Computed values

With r2SCAN, we obtain for monoclinic Hf4N5 in C2/m, no. 12 a magnetic moment of 0.00 μB/formula unit.
With r²SCAN+rVV10, we obtain for NiBi3 in Pnma a net magnetic moment of 0.00 μB per formula unit.
With r2SCAN, we obtain for cubic Ir3In3Ge4 in Im-3m, no. 229 a total magnetic moment of 0.00 μB per formula unit.
With r2SCAN, we obtain for tetragonal NaLuCr2O8 in I-4, no. 82 a total magnetic moment of 0.00 μB per formula unit.
With RPBE, we obtain for kamiokite (Fe2Mo3O8) (remark: in its own antiferromagnetic order) a net magnetic moment of 0.00 μB per formula unit.
With TM, we obtain for Cr3FeS4 in I-42m (remark: another spin order may be lower) a total magnetic moment of 11.13 μB per formula unit.
Calculations on rhombohedral Gd6WO12 in R-3, no. 148 with r2SCAN yield a net magnetic moment of 0.00 μB/formula unit.
With r2SCAN, we obtain for orthorhombic LuHf3Be4Ge4 in Fmm2, no. 42 a magnetic moment per formula unit of 0.00 μB.
Calculations on trigonal Ti6Sn2N in P-3m1, no. 164 with r2SCAN yield a magnetic moment of 0.00 μB per formula unit.
With PBEsol, we obtain for monoclinic MnFeAlAs in P2_1, no. 4 (remark: another spin order may be lower) a net moment per formula unit of 3.09 μB.
Calculations on orthorhombic BaFe2B2O7 in Cmcm, no. 63 with r2SCAN yield a net moment of 0.00 μB/formula unit.
Calculations on FePt2Pd6 in C2/m with PBEsol (remark: another spin order may be lower) yield a magnetic moment of 4.94 μB per formula unit.
Calculations on orthorhombic SrTa4O8 in Pmm2, no. 25 with r2SCAN yield a magnetic moment of 0.00 μB per formula unit.
With HSE06, we obtain for rhombohedral Mg3Zn3N4 in R32, no. 155 a magnetic moment of 0.00 μB/formula unit.
With PBEsol, we obtain for rhombohedral MnO in R-3m, no. 166 a total magnetization of 0.00 μB per formula unit.
With r²SCAN+rVV10, we obtain for tetragonal CuHg2GaSe4 in I-42m, no. 121 a total spin moment per formula unit of 0.00 μB.